Computed values

Cu2CoSe4 (C2/m) | r²SCAN | average partial charge on copper by Bader partitioning 0.53 e | average partial charge on cobalt by Bader partitioning 0.55 e | average partial charge on selenium by Bader partitioning -0.40 e
Pbcn W2C(010) on Pm-3m VRh3(111) | r2SCAN+rVV10 | W_sep 5.30 J m⁻² | shortest distance across the interface 2.05 angstrom | work function of W2C minus that of VRh3 -0.376 eV
TaMo6 (R-3) | r²SCAN | 450 nm reflectance 60 % | 550 nm reflectance 58 % | 633 nm reflectance 60 % | 650 nm reflectance 61 %
Na4Y3MoO8 (R-3m) | r2SCAN+U | magnetic moment 0.00 μB per atom